Computed values

formula & symmetry & functional & conventional cell volume (Z = 2) [Å³] \\
\hline
Y$_{2}$ZrSiO$_{7}$ & Cm & r2SCAN & 321.5 \\